When LaMgAuP2 (P3m1, #156) is calculated with r²SCAN, the modulus of hydrostatic compression is 77.8 GPa.
We ran r²SCAN on Ca4InGa2 (R-3m) and found that its worst-axis ρ_0λ is 36.1 ×10⁻¹⁶ Ω m².
When Na2CdSiSeTe3 (Cm, #8) is calculated with GGA-PBEsol (remark: doubtful), the ε_∞ (isotropic average) is 7.086 and the orientationally averaged refractive index in the long-wavelength limit is 2.662.
When Ba2CaIr3O12 (C2/m) is calculated with r²SCAN, the N(E_F) including spin-orbit coupling is 0.30 per eV per atom.
When Cu3PS4 (Pmn21) (at 300 K) is calculated with r²SCAN, the third-order anharmonic force in classically sampled thermal configurations as a percent of the harmonic force is 22, the percentage of the inverse lifetime of heat-carrying phonons due to four-phonon collisions is 14 and the wave-like tunneling share of κ_L in percent is 3.
When PbGa2Br4 (Cmmm) is calculated with r2SCAN+rVV10, the hole eff. mass (a direction) is 0.28 m_0, the hole effective mass along c is 0.29 m_0 and the m_h* along b is 0.30 m_0.
We ran r²SCAN on La2Pd4AsP3 (P-4m2, #115) and found that its enthalpy of formation is -1.0 eV atom⁻¹.
When scandium(III) telluride (Sc2Te3) (R-3, #148) is calculated with HSE06+SOC, the 300 K conductivity-to-relaxation-time ratio (undoped) is 8.6e-05 ×10¹⁸ per Ω m s, the 600 K conductivity-to-relaxation-time ratio (undoped) is 0.050 ×10¹⁸ per Ω m s and the 900 K conductivity-to-relaxation-time ratio (undoped) is 0.50 ×10¹⁸ per Ω m s.
We ran r2SCAN+rVV10 on Mg2CoSe3 (P-3m1) (remark: the magnetic order is undecided) and found that its magnetic moment per atom is 0.3 μB/atom.
We ran BLYP on α-As2Te3 (C2/m) (remark: it relaxed far from the starting structure; from a calculation that gave no moduli) and found that its elastic stiffness constant C11 is 0.0 GPa, its elastic stiffness constant C12 is 0.0 GPa, its elastic stiffness constant C13 is 0.1 GPa, its elastic stiffness constant C33 is 6.8 GPa, its elastic stiffness constant C44 is 6.0 GPa and its elastic stiffness constant C66 is 0.0 GPa.
We ran r²SCAN on KPuMo2O8 (P-3m1, #164) and found that its hull distance is 39 meV atom⁻¹, its energy of cohesion is 5.68 eV atom⁻¹, its crystal density is 4.32 g/cm³ and its SOC-corrected formation energy is -2.493 eV atom⁻¹.
When Zr4NiGaN2 (P-6m2, #187) (using the Ti4NiGaN2 cell parameters) is calculated with rSCAN, the D(E) averaged from about 0.2 eV below to about 0.2 eV above E_F is 0.554 states/eV per atom.